Calculations on YNi2SbO6 (R3) (at 600 K) with r²SCAN+U yield a frequency below which heat is carried in 100 nm grains (50%) of 77 cm-1 and a frequency below which heat is carried in 100 nm grains (90%) of 174 cm-1.
With MACE-MPA-0 (machine-learned potential), we obtain for Rh3Zn2 (R-3m) a lowest optical phonon at the zone centre (negative if imaginary) of 58.74 cm⁻¹.
Calculations on MnRh3As4 (Pm) with r2SCAN (remark: metallic, and in good metals electrons carry most of the heat) yield a bulk over shear modulus of 1.90, a longitudinal sound speed of 4.80 km/s, a transverse sound speed of 2.67 km/s, a mean sound speed of 2.98 km/s, a Debye temperature of 354 K and a minimum lattice thermal conductivity of 0.90 W/(m K).
With r2SCAN, we obtain for CsTmCoS3 (Cmcm) a mean spins with what they induce (Co) of 2.85 μB.